Computed values

According to DFT-r2SCAN, orthorhombic ScAlB4 (Pmmm, No. 47) has a mean linear expansion coefficient α at 300 K of 7.638 ppm/K, a heat-capacity-weighted average of the mode Grüneisen parameters at 300 K of 1.570, an isobaric heat capacity Cp at T = 300 K of 96.48 J/(mol K) and an entropy at 298.15 K of 69.60 J/(mol K). According to DFT-r2SCAN, IrF3 (R-3c) has a mean linear expansion coefficient α at 300 K of 10.46 ppm/K, a heat-capacity-weighted average of the mode Grüneisen parameters at 300 K of 0.781, an isobaric heat capacity Cp at T = 300 K of 80.00 J/(mol K) and an entropy at 298.15 K of 87.08 J/(mol K). At the PET-OMAD-S (machine-learned potential) level, TiZnIr2 (P4/mmm) shows a mean linear expansion coefficient α at 300 K of 9.585 ppm/K, a heat-capacity-weighted average of the mode Grüneisen parameters at 300 K of 2.347, an isobaric heat capacity Cp at T = 300 K of 95.88 J/(mol K) and an entropy at 298.15 K of 132.40 J/(mol K). At the DFT-PBEsol level, La2YInN (P4/mmm) shows a mean linear expansion coefficient α at 300 K of 8.663 ppm/K, a heat-capacity-weighted average of the mode Grüneisen parameters at 300 K of 1.259, an isobaric heat capacity Cp at T = 300 K of 120.65 J/(mol K) and an entropy at 298.15 K of 193.15 J/(mol K). According to PET-OMAD-S (machine-learned potential), Rb4HCl3 (Pm-3m) has a mean linear expansion coefficient α at 300 K of 38.72 ppm/K, a heat-capacity-weighted average of the mode Grüneisen parameters at 300 K of 1.548, an isobaric heat capacity Cp at T = 300 K of 199.76 J/(mol K) and an entropy at 298.15 K of 361.92 J/(mol K). At the DFT-r2SCAN level, cubic Mo6SnPt (Pm-3, No. 200) shows a mean linear expansion coefficient α at 300 K of 5.951 ppm/K, a heat-capacity-weighted average of the mode Grüneisen parameters at 300 K of 1.904, an isobaric heat capacity Cp at T = 300 K of 188.64 J/(mol K) and an entropy at 298.15 K of 245.44 J/(mol K). At the DFT (LDA) level, cubic VMo (Pm-3m, No. 221) shows a mean linear expansion coefficient α at 300 K of 6.055 ppm/K, a heat-capacity-weighted average of the mode Grüneisen parameters at 300 K of 1.670, an isobaric heat capacity Cp at T = 300 K of 46.60 J/(mol K) and an entropy at 298.15 K of 52.64 J/(mol K). According to DFT-r2SCAN, CsCl-type AlRu has a mean linear expansion coefficient α at 300 K of 7.585 ppm/K, a heat-capacity-weighted average of the mode Grüneisen parameters at 300 K of 1.794, an isobaric heat capacity Cp at T = 300 K of 45.78 J/(mol K) and an entropy at 298.15 K of 50.52 J/(mol K).